With r²SCAN, we obtain for Cs2CO3 in Pnma a field gradient Vzz (C) of 3.05 ×10²¹ V/m² and a field gradient's asymmetry (C) of 0.02.
With r²SCAN, we obtain for triclinic HPTeO5 in P-1, #2 a field gradient Vzz (H) of 3.39 ×10²¹ V/m², a field gradient's asymmetry (H) of 0.13, a quadrupole coupling size (H) of 0.234 MHz, a highest NQR line (H) of 0.184 MHz, a field gradient Vzz (P) of 1.18 ×10²¹ V/m² and a field gradient's asymmetry (P) of 0.47.
With r²SCAN, we obtain for Hf2Zr3Ni2 in C2/m a field gradient Vzz (Hf) of -4.96 ×10²¹ V/m², a field gradient's asymmetry (Hf) of 0.90, a quadrupole coupling size (Hf) of 405 MHz, a highest NQR line (Hf) of 79.2 MHz, a field gradient Vzz (Ni) of 5.76 ×10²¹ V/m² and a field gradient's asymmetry (Ni) of 0.48.
Calculations on tetragonal In2Cd2PdNiLi2 in P-4m2, #115 with r²SCAN yield a field gradient Vzz (Cd) of -0.82 ×10²¹ V/m², a field gradient's asymmetry (Cd) of 0.64, a field gradient Vzz (In) of -1.37 ×10²¹ V/m², a field gradient's asymmetry (In) of 0.83, a quadrupole coupling size (In) of 25.6 MHz and a highest NQR line (In) of 4.02 MHz.
With r2SCAN+rVV10, we obtain for monoclinic C6H6N2S in P21/c, #14 a field gradient Vzz (S) of -18.1 ×10²¹ V/m², a field gradient's asymmetry (S) of 1, a quadrupole coupling size (S) of 30.3 MHz and a highest NQR line (S) of 17.5 MHz.
With r²SCAN, we obtain for CaRhIr2Al4 in R-3m a field gradient Vzz (Ca) of -1.20 ×10²¹ V/m², a field gradient's asymmetry (Ca) of 0.00, a quadrupole coupling size (Ca) of 1.19 MHz, a highest NQR line (Ca) of 0.254 MHz, a field gradient Vzz (Rh) of 0.51 ×10²¹ V/m² and a field gradient's asymmetry (Rh) of 0.00.
With r2SCAN+rVV10, we obtain for tetragonal Cs2PoI4 in I4/mmm, #139 a field gradient Vzz (Cs) of -0.48 ×10²¹ V/m², a field gradient's asymmetry (Cs) of 0.00, a quadrupole coupling size (Cs) of 0.040 MHz, a highest NQR line (Cs) of 0.008 MHz, a field gradient Vzz (Po) of -310 ×10²¹ V/m² and a field gradient's asymmetry (Po) of 0.00.
With r²SCAN, we obtain for orthorhombic samarium cobalt germanide (SmCoGe) in Pnma, #62 a field gradient Vzz (Co) of 4.37 ×10²¹ V/m², a field gradient's asymmetry (Co) of 0.45, a quadrupole coupling size (Co) of 44.4 MHz, a highest NQR line (Co) of 9.31 MHz, a field gradient Vzz (Ge) of 2.82 ×10²¹ V/m² and a field gradient's asymmetry (Ge) of 0.53.
With r²SCAN, we obtain for La2PdGa10 in I4/mmm a field gradient Vzz (La) of 3.03 ×10²¹ V/m², a field gradient's asymmetry (La) of 0.00, a quadrupole coupling size (La) of 15.1 MHz, a highest NQR line (La) of 3.24 MHz, a field gradient Vzz (Pd) of 0.63 ×10²¹ V/m² and a field gradient's asymmetry (Pd) of 0.00.
With r²SCAN, we obtain for orthorhombic intermetallic CaAgZn5 in Pnma, #62 a field gradient Vzz (Ca) of 0.65 ×10²¹ V/m², a field gradient's asymmetry (Ca) of 0.40, a quadrupole coupling size (Ca) of 0.639 MHz, a highest NQR line (Ca) of 0.135 MHz, a field gradient Vzz (Ag) of -3.16 ×10²¹ V/m² and a field gradient's asymmetry (Ag) of 0.60.
With r2SCAN+rVV10, we obtain for monoclinic KCsGeSeS2 in C2/m, #12 a field gradient Vzz (Se) of 40.2 ×10²¹ V/m² and a field gradient's asymmetry (Se) of 0.14.
With r²SCAN, we obtain for trigonal MgLa3P2N6 in P-3m1, #164 a field gradient Vzz (Mg) of 0.09 ×10²¹ V/m², a field gradient's asymmetry (Mg) of 0.00, a quadrupole coupling size (Mg) of 0.415 MHz, a highest NQR line (Mg) of 0.124 MHz, a field gradient Vzz (P) of -4.95 ×10²¹ V/m² and a field gradient's asymmetry (P) of 0.00.